PtAg$_{2}$Zn$_{5}$ (I4/mmm) by r2SCAN => E above hull 31 meV atom⁻¹, cohesive energy (E$_{coh}$) 2.56 eV per atom, DOS(E$_{F}$) 0.25 per eV per atom, γ$_{band}$ 4.72 mJ/(mol K²), ρ 10.38 g/cm³, formation energy E$_{f}$ calculated with spin–orbit coupling (SOC) -0.207 eV per atom
ordered ZnGa$_{2.25}$Al$_{2.75}$ (Cmmm) by r2SCAN => E above hull 112 meV atom⁻¹, cohesive energy (E$_{coh}$) 2.84 eV per atom, DOS(E$_{F}$) 0.33 per eV per atom, γ$_{band}$ 4.68 mJ/(mol K²), ρ 4.92 g/cm³
MnPt$_{3}$ (I4/mmm) by r2SCAN => E above hull 78 meV atom⁻¹, cohesive energy (E$_{coh}$) 5.50 eV per atom, DOS(E$_{F}$) 1.07 per eV per atom, γ$_{band}$ 10.08 mJ/(mol K²), ρ 17.69 g/cm³, formation energy E$_{f}$ calculated with spin–orbit coupling (SOC) -0.422 eV per atom
Ag$_{2}$CuSiTe$_{4}$ (I$\bar{4}$) by r2SCAN+rVV10 => E above hull 19 meV atom⁻¹, cohesive energy (E$_{coh}$) 3.24 eV per atom, DOS(E$_{F}$) 0.75 per eV per atom, γ$_{band}$ 14.08 mJ/(mol K²), ρ 6.01 g/cm³, formation energy E$_{f}$ calculated with spin–orbit coupling (SOC) -0.069 eV per atom
SrPd$_{6}$Pt$_{6}$ (Immm) by r2SCAN => E above hull 43 meV atom⁻¹, cohesive energy (E$_{coh}$) 4.90 eV per atom, DOS(E$_{F}$) 1.15 per eV per atom, γ$_{band}$ 35.4 mJ/(mol K²), ρ 14.39 g/cm³, formation energy E$_{f}$ calculated with spin–orbit coupling (SOC) -0.243 eV per atom
V$_{2}$Ni$_{9}$Pd (P4/mmm) by r2SCAN => E above hull 34 meV atom⁻¹, cohesive energy (E$_{coh}$) 4.73 eV per atom, DOS(E$_{F}$) 0.50 per eV per atom, γ$_{band}$ 14.0 mJ/(mol K²), ρ 9.18 g/cm³
ZrAuZn3 (P21/m) by r2SCAN => E above hull 36 meV atom⁻¹, cohesive energy (E$_{coh}$) 3.03 eV per atom, DOS(E$_{F}$) 0.32 per eV per atom, γ$_{band}$ 3.80 mJ/(mol K²), ρ 9.93 g/cm³, formation energy E$_{f}$ calculated with spin–orbit coupling (SOC) -0.335 eV per atom
Mg$_{4}$Pt$_{7}$Ga$_{6}$ (Im$\bar{3}$m) by r2SCAN => E above hull 3 meV atom⁻¹, cohesive energy (E$_{coh}$) 4.51 eV per atom, DOS(E$_{F}$) 0.34 per eV per atom, γ$_{band}$ 13.6 mJ/(mol K²), ρ 11.38 g/cm³, formation energy E$_{f}$ calculated with spin–orbit coupling (SOC) -0.748 eV per atom
La$_{6}$PtAg (I4/mmm) by r2SCAN => E above hull 56 meV atom⁻¹, cohesive energy (E$_{coh}$) 4.38 eV per atom, DOS(E$_{F}$) 1.04 per eV per atom, γ$_{band}$ 19.60 mJ/(mol K²), ρ 7.36 g/cm³, formation energy E$_{f}$ calculated with spin–orbit coupling (SOC) -0.357 eV per atom
SrCaCuSb$_{2}$ (Cmc2$_{1}$) by r2SCAN+rVV10 => E above hull 87 meV atom⁻¹, cohesive energy (E$_{coh}$) 3.63 eV per atom, DOS(E$_{F}$) 0.53 per eV per atom, γ$_{band}$ 6.30 mJ/(mol K²), ρ 5.13 g/cm³, formation energy E$_{f}$ calculated with spin–orbit coupling (SOC) -0.856 eV per atom
Ba10Sr6Ca (P-31m) by r2SCAN => E above hull 54 meV atom⁻¹, cohesive energy (E$_{coh}$) 1.92 eV per atom, DOS(E$_{F}$) 1.04 per eV per atom, γ$_{band}$ 41.8 mJ/(mol K²), ρ 3.00 g/cm³
MgCu$_{8}$Ga$_{3}$ (P3m1) by r2SCAN => E above hull 118 meV atom⁻¹, cohesive energy (E$_{coh}$) 3.47 eV per atom, DOS(E$_{F}$) 0.26 per eV per atom, γ$_{band}$ 7.2 mJ/(mol K²), ρ 7.78 g/cm³
Na2CePaTe4 (P2/m) by r2SCAN+rVV10 => E above hull 21 meV atom⁻¹, cohesive energy (E$_{coh}$) 4.24 eV per atom, DOS(E$_{F}$) 0.26 per eV per atom, γ$_{band}$ 4.88 mJ/(mol K²), ρ 5.89 g/cm³, formation energy E$_{f}$ calculated with spin–orbit coupling (SOC) -1.292 eV per atom
SrCu$_{2}$BSe$_{4}$ (I$\bar{4}$2m) by r2SCAN => E above hull 43 meV atom⁻¹, cohesive energy (E$_{coh}$) 3.96 eV per atom, DOS(E$_{F}$) 0.52 per eV per atom, γ$_{band}$ 9.76 mJ/(mol K²), ρ 5.52 g/cm³
Hf$_{4}$GaAlN$_{2}$ (P$\bar{6}$m2) by r2SCAN => E above hull 51 meV atom⁻¹, cohesive energy (E$_{coh}$) 6.38 eV per atom, DOS(E$_{F}$) 0.30 per eV per atom, γ$_{band}$ 5.68 mJ/(mol K²), ρ 11.23 g/cm³, formation energy E$_{f}$ calculated with spin–orbit coupling (SOC) -1.195 eV per atom
Sc$_{2}$Pd$_{4}$InSn (R$\bar{3}$m) by r2SCAN => E above hull 0.0 meV atom⁻¹, cohesive energy (E$_{coh}$) 4.65 eV per atom, DOS(E$_{F}$) 0.47 per eV per atom, γ$_{band}$ 8.80 mJ/(mol K²), ρ 8.92 g/cm³, formation energy E$_{f}$ calculated with spin–orbit coupling (SOC) -0.884 eV per atom
Y$_{4}$SbTe$_{7}$ (P$\bar{4}$m2) by r2SCAN+rVV10 => E above hull 61 meV atom⁻¹, cohesive energy (E$_{coh}$) 4.50 eV per atom, DOS(E$_{F}$) 0.14 per eV per atom, γ$_{band}$ 4.0 mJ/(mol K²), ρ 6.62 g/cm³, formation energy E$_{f}$ calculated with spin–orbit coupling (SOC) -1.355 eV per atom
Y2RhPtAl4 (Amm2) by r2SCAN => E above hull 25 meV atom⁻¹, cohesive energy (E$_{coh}$) 5.19 eV per atom, DOS(E$_{F}$) 0.56 per eV per atom, γ$_{band}$ 10.64 mJ/(mol K²), ρ 6.37 g/cm³, formation energy E$_{f}$ calculated with spin–orbit coupling (SOC) -0.976 eV per atom
Nb3Cu4Si4 (Immm) by r2SCAN => E above hull 97 meV atom⁻¹, cohesive energy (E$_{coh}$) 5.23 eV per atom, DOS(E$_{F}$) 0.34 per eV per atom, γ$_{band}$ 8.7 mJ/(mol K²), ρ 7.11 g/cm³
TiRuRhGa (F-43m) by r2SCAN => E above hull 0.0 meV atom⁻¹, cohesive energy (E$_{coh}$) 5.71 eV per atom, DOS(E$_{F}$) 0.07 per eV per atom, γ$_{band}$ 0.60 mJ/(mol K²), ρ 9.63 g/cm³
Ba$_{3}$In$_{2}$ (P4$_{3}$2$_{1}$2) by r2SCAN => E above hull 3 meV atom⁻¹, cohesive energy (E$_{coh}$) 2.67 eV per atom, DOS(E$_{F}$) 0.85 per eV per atom, γ$_{band}$ 10.00 mJ/(mol K²), ρ 5.05 g/cm³
TiTaAlC (P$\bar{3}$m1) by r2SCAN => E above hull 30 meV atom⁻¹, cohesive energy (E$_{coh}$) 6.66 eV per atom, DOS(E$_{F}$) 0.24 per eV per atom, γ$_{band}$ 2.28 mJ/(mol K²), ρ 7.90 g/cm³, formation energy E$_{f}$ calculated with spin–orbit coupling (SOC) -0.705 eV per atom
La$_{2}$Rh$_{3}$CuAl$_{4}$ (P$\bar{4}$m2) by r2SCAN => E above hull 79 meV atom⁻¹, cohesive energy (E$_{coh}$) 5.01 eV per atom, DOS(E$_{F}$) 0.68 per eV per atom, γ$_{band}$ 15.9 mJ/(mol K²), ρ 6.67 g/cm³
Ba$_{2}$Sr$_{3}$Ga$_{2}$ (C2/m) by r2SCAN => E above hull 55 meV atom⁻¹, cohesive energy (E$_{coh}$) 2.41 eV per atom, DOS(E$_{F}$) 0.66 per eV per atom, γ$_{band}$ 10.85 mJ/(mol K²), ρ 3.72 g/cm³
Y2Fe5B4 (Fmmm) by r2SCAN => E above hull 55 meV atom⁻¹, cohesive energy (E$_{coh}$) 5.42 eV per atom, DOS(E$_{F}$) 0.28 per eV per atom, γ$_{band}$ 7.3 mJ/(mol K²), ρ 6.35 g/cm³
Na$_{2}$CaUTe$_{4}$ (P2/m) by r2SCAN+rVV10 => E above hull 10 meV atom⁻¹, cohesive energy (E$_{coh}$) 3.88 eV per atom, DOS(E$_{F}$) 0.27 per eV per atom, γ$_{band}$ 5.12 mJ/(mol K²), ρ 5.43 g/cm³, formation energy E$_{f}$ calculated with spin–orbit coupling (SOC) -1.312 eV per atom
Sr$_{2}$NiPd$_{4}$Ge$_{3}$ (P$\bar{4}$m2) by r2SCAN => E above hull 77 meV atom⁻¹, cohesive energy (E$_{coh}$) 4.22 eV per atom, DOS(E$_{F}$) 0.54 per eV per atom, γ$_{band}$ 12.7 mJ/(mol K²), ρ 7.57 g/cm³
SrIrIn$_{3}$ (Pnma) by r2SCAN => E above hull 18 meV atom⁻¹, cohesive energy (E$_{coh}$) 3.70 eV per atom, DOS(E$_{F}$) 0.52 per eV per atom, γ$_{band}$ 6.10 mJ/(mol K²), ρ 8.39 g/cm³, formation energy E$_{f}$ calculated with spin–orbit coupling (SOC) -0.476 eV per atom
Ca$_{7}$Rh$_{20}$B$_{14}$ (Fmmm) by r2SCAN => E above hull 0.0 meV atom⁻¹, cohesive energy (E$_{coh}$) 5.82 eV per atom, DOS(E$_{F}$) 0.20 per eV per atom, γ$_{band}$ 18.9 mJ/(mol K²), ρ 7.66 g/cm³
Hf$_{5}$NbN$_{6}$ (C2/m) by r2SCAN => E above hull 43 meV atom⁻¹, cohesive energy (E$_{coh}$) 7.36 eV per atom, DOS(E$_{F}$) 0.26 per eV per atom, γ$_{band}$ 7.3 mJ/(mol K²), ρ 12.89 g/cm³, formation energy E$_{f}$ calculated with spin–orbit coupling (SOC) -1.774 eV per atom
La3Co2In7 (Cmmm) by r2SCAN => E above hull 124 meV atom⁻¹, cohesive energy (E$_{coh}$) 3.58 eV per atom, DOS(E$_{F}$) 0.44 per eV per atom, γ$_{band}$ 12.6 mJ/(mol K²), ρ 7.34 g/cm³
HfNb$_{2}$Al (P4/mmm) by r2SCAN => E above hull 64 meV atom⁻¹, cohesive energy (E$_{coh}$) 5.91 eV per atom, DOS(E$_{F}$) 0.94 per eV per atom, γ$_{band}$ 8.88 mJ/(mol K²), ρ 8.85 g/cm³, formation energy E$_{f}$ calculated with spin–orbit coupling (SOC) -0.209 eV per atom